Computed values

Formula; Symmetry; Case; Theory; Remark; Result
Mg3WO6; R-3; interstitial Mg; r2SCAN with HSE06 band edges; further charges may be stable; "(2+/+) thermodynamic transition level above the valence band edge 3.28 eV; (2+/+) thermodynamic transition level below the conduction band edge 1.52 eV"
MgCdO₂; No. 8; substitutional F impurity at the O site, Wyckoff site 2a, x = 0.31, y = 0, z = 0.46; r2SCAN with HSE06 band edges; -; "(+/0) thermodynamic transition level above the valence band edge 2.36 eV; (+/0) thermodynamic transition level below the conduction band edge 0.06 eV"
HfZrO₄; No. 7; complex of a substitutional Ta impurity at the Hf site and a substitutional La impurity at the Hf site, alloy in an ordered configuration; DFT (r2SCAN); -; "(+/0) thermodynamic transition level above the valence band edge 0.01 eV; (0/-) thermodynamic transition level above the valence band edge 4.10 eV; (-/2-) thermodynamic transition level above the valence band edge 4.27 eV"
I-Cu2WS4; I-42m; Cl on S's site; r2SCAN+rVV10 with HSE06 band edges; -; "(+/0) thermodynamic transition level above the valence band edge 1.34 eV; (+/0) thermodynamic transition level below the conduction band edge 0.99 eV; (0/-) thermodynamic transition level above the valence band edge 2.30 eV; (0/-) thermodynamic transition level below the conduction band edge 0.03 eV"